According to HSE, intermetallic LiHfPdGa (space group No. 216) has a unit-cell volume (Z = 4) of 246.1 Å³. At the GGA-PBE level, the cadmium gallium nitride Cd₃GaN (space group No. 221) shows a unit-cell volume (Z = 1) of 100.7 Å³ and a volume per atom of 20.14 Å³. At the SevenNet-l3i5 (machine-learned potential) level, the lutetium yttrium nickel silicide LuYNi₄Si₄ (space group No. 12) shows a unit-cell volume of 295.1 Å³ and a number of formula units Z of 2. According to r2SCAN+rVV10, intermetallic BaSrBi₆ (space group No. 225) has a unit-cell volume of 1038 Å³ and a number of formula units Z of 4. At the PET-OMAD-S (machine-learned potential) level, Al₄GaNAs₄ (space group No. 82) shows a unit-cell volume of 390.5 Å³ and a number of atoms in the cell of 20. At the PBE+U level, gamma-copper(I) bromide shows a unit-cell volume of 191.1 Å³, a number of atoms in the cell of 8 and a volume per atom of 23.89 Å³. At the SOGGA level, the magnesium calcium zinc oxide MgCaZn₃O₅ (space group No. 44) shows a unit-cell volume (20 atoms) of 254.8 Å³ and a volume per atom of 12.74 Å³. At the PET-OMat-S (machine-learned potential) level, SrNiIrSn2 (space group P4/nmm) shows a unit-cell volume of 222.0 Å³, a number of atoms in the cell of 10 and a volume per atom of 22.20 Å³. According to PET-OMat-S (machine-learned potential), intermetallic Ta₄Ni₃ (space group No. 191) has a unit-cell volume (Z = 1) of 103.5 Å³. At the r²SCAN level, GeSbTe₂I (space group No. 166) shows a unit-cell volume (hexagonal axes) of 1015 Å³, a number of atoms in the cell of 30 and a volume per atom of 33.82 Å³. According to DFT-LDA, intermetallic NbRuMo₄ (space group No. 65) has a unit-cell volume of 181.8 Å³ and a number of formula units Z of 2. At the r2SCAN+rVV10 level, CsSbTeSe (space group Pm) shows a unit-cell volume (4 atoms) of 156.8 Å³. According to GGA-PBEsol, intermetallic Rh₅Co (space group No. 123) has a unit-cell volume of 78.25 Å³ and a number of atoms in the cell of 6. According to PET-OMat-S (machine-learned potential), cesium tetrachlorozincate (space group No. 139) has a unit-cell volume of 456.7 Å³ and a number of formula units Z of 2. According to PET-MAD-S 1.6+D3(BJ) (machine-learned potential), Mg₂STe (space group No. 160) has a unit-cell volume (hexagonal axes) of 327.3 Å³, a number of atoms in the cell of 12 and a volume per atom of 27.27 Å³. At the GGA-PBEsol level, Hg2SnSiP4 (space group Ama2) shows a unit-cell volume of 738.0 Å³ and a number of formula units Z of 4.